Simulation summary

CsZr₄O₃N₃ (P2₁/m, monoclinic) was studied in r²SCAN, where its volume of the conventional unit cell (Z = 2) equals 360.1 Å³.
Within r²SCAN, WTiRu₂O₈ (tungsten titanium ruthenium oxide) (P2/m, monoclinic) is found to have a volume of the conventional unit cell of 129.0 Å³, a number of formula units Z of 1 and a volume per atom of 10.75 Å³.
Within HSE06, HfO2 (P-43m) is found to have a volume of the conventional unit cell (Z = 4) of 131.2 Å³.
Within r²SCAN, CsVI3 (P63/mmc) (remark: not the ground state) is found to have a volume of the conventional unit cell of 405.9 Å³ and a number of atoms in the cell of 10.
Within PBEsol, Sc5Rh4Pd (P4/mmm) is found to have a volume of the conventional unit cell of 164.1 Å³, a number of atoms in the cell of 10 and a volume per atom of 16.41 Å³.
Ga2TiO5 (Cmcm) was studied in MACE-MPA-0 (machine-learned potential), where its volume of the conventional unit cell equals 367.9 Å³, its number of formula units Z equals 4 and its volume per atom equals 11.50 Å³.
Within r2SCAN+rVV10, perfluoropentacene (C₂₂F₁₄) (C2/m, monoclinic) is found to have a volume of the conventional unit cell (Z = 2) of 849.1 Å³.
intermetallic Y₅Pd₂Tl (Cmcm, orthorhombic) was studied in r²SCAN, where its volume of the conventional unit cell equals 837.8 Å³ and its number of formula units Z equals 4.
intermetallic Fe₃Cu₂Co₂ (C2/m, monoclinic) was studied in MACE-MPA-0 (machine-learned potential), where its volume of the conventional unit cell equals 163.8 Å³ and its number of atoms in the cell equals 14.
Within r2SCANh, TlBa₂NbO₆ (thallium barium niobium oxide) (Fm3̄m, cubic) is found to have a volume of the conventional unit cell (Z = 4) of 593.6 Å³.
Within rVV10, Zr₃S₃SeTe₂ (Cm, monoclinic) is found to have a volume of the conventional unit cell of 482.4 Å³ and a number of atoms in the cell of 18.
Within r2SCAN+rVV10, Cs₃Ag₂SnAs₃ (cesium silver tin arsenide) (P6̄2m, hexagonal) is found to have a volume of the conventional unit cell of 297.4 Å³ and a number of formula units Z of 1.
HfZrTi₂O₈ (hafnium zirconium titanium oxide) (I4̄m2, tetragonal) was studied in MACE-MPA-0+D3(BJ) (machine-learned potential), where its volume of the conventional unit cell equals 296.6 Å³ and its number of atoms in the cell equals 24.
ThCr2Si2-type KNi2Se2 (I4/mmm) was studied in r²SCAN, where its volume of the conventional unit cell (10 atoms) equals 199.6 Å³.
HfTa₃Si₄ (hafnium tantalum silicide) (Pmmm, orthorhombic) was studied in PET-OMAD-S (machine-learned potential), where its volume of the conventional unit cell equals 126.7 Å³ and its number of atoms in the cell equals 8.
Within HSE06, Hg₅S₄Se (R3m, rhombohedral) is found to have a volume of the conventional unit cell (hexagonal axes) of 799.0 Å³ and a number of formula units Z of 3.
Hf₄GeSi (I422, tetragonal) was studied in PET-OMat-S (machine-learned potential), where its volume of the conventional unit cell (12 atoms) equals 229.0 Å³ and its volume per atom equals 19.08 Å³.
Within PET-OMAD-S (machine-learned potential), manganese (Mn) (Fm3̄m, cubic) is found to have a volume of the conventional unit cell (4 atoms) of 41.47 Å³.
lithium chromium oxide (LiCrO₂) (C2/m, monoclinic) was studied in SevenNet-0 (machine-learned potential) (remark: doubtful), where its volume of the conventional unit cell (8 atoms) equals 73.88 Å³.
intermetallic WIr₂Cu (I4/mmm, tetragonal) was studied in r2SCAN+SOC, where its volume of the conventional unit cell (8 atoms) equals 111.7 Å³ and its volume per atom equals 13.96 Å³.
intermetallic ScCdAg₂ (P4mm, tetragonal) was studied in HSE06, where its volume of the conventional unit cell equals 78.77 Å³ and its number of formula units Z equals 1.
Within r²SCAN, Sr2GaTe4 (P21/m) is found to have a volume of the conventional unit cell (Z = 2) of 478.2 Å³ and a volume per atom of 34.16 Å³.
Within PET-MAD-S 1.6+D3(BJ) (machine-learned potential), Pd3P2S8 (P-3m1) is found to have a volume of the conventional unit cell (13 atoms) of 296.4 Å³.
Within r2SCAN+rVV10, TiSn4S5Se5 (Cm) is found to have a volume of the conventional unit cell (Z = 2) of 725.3 Å³ and a volume per atom of 24.18 Å³.
YGeTaO₆ (P4₂nm, tetragonal) was studied in OFR2, where its volume of the conventional unit cell (Z = 2) equals 211.9 Å³.
Si₃SnC₂ (P321, trigonal) was studied in PET-OMat-S (machine-learned potential), where its volume of the conventional unit cell equals 177.9 Å³, its number of formula units Z equals 2 and its volume per atom equals 14.82 Å³.
Within PBEsol, ScInO3 (P63/mmc) is found to have a volume of the conventional unit cell of 127.8 Å³ and a number of atoms in the cell of 10.
Within rSCAN, intermetallic Li₂IrGa (F4̄3m, cubic) is found to have a volume of the conventional unit cell of 210.1 Å³ and a number of atoms in the cell of 16.
tetragonal tungsten disilicide (I4/mmm, tetragonal) was studied in PBE, where its volume of the conventional unit cell equals 81.78 Å³ and its number of atoms in the cell equals 6.
Within r2SCAN+rVV10, Ca₃C₁₈F₂ (Cm, monoclinic) is found to have a volume of the conventional unit cell of 466.9 Å³ and a number of formula units Z of 2.
Within r²SCAN, intermetallic Sc₂IrAgAl₄ (Amm2, orthorhombic) is found to have a volume of the conventional unit cell of 280.5 Å³ and a number of atoms in the cell of 16.
Within PBEsol, cerium disilicide (CeSi₂) (I4₁/amd, tetragonal) is found to have a volume of the conventional unit cell of 230.3 Å³, a number of atoms in the cell of 12 and a volume per atom of 19.19 Å³.